Computed values

According to HSE12, LaYGaZn (F-43m) has a unit cell volume (16 atoms) of 399.8 Å³.
At the r2SCAN level, C1 Ca1 Ru2 Zn2 (P4/mmm) shows a unit cell volume (Z = 1) of 91.50 Å³ and a volume per atom of 15.25 Å³.